r2SCAN+rVV10 predicts that the rubidium protactinium fluoride RbPaF₆ (Cmme, orthorhombic) has a layer ionisation energy of 9.92 eV, a layer electron affinity of 5.22 eV, a layer thickness between outermost nuclei of 2.51 Å, a layer spacing in the crystal of 5.40 Å and a shortest contact between layers of 2.93 Å.